Computed values

| compound | space group | functional | average DOS within approximately ±0.4 eV of the Fermi level [states/eV per atom] |
|---|---|---|---|
| SnPbSi2Te6 | P312 | BEEF-vdW | 0.403 |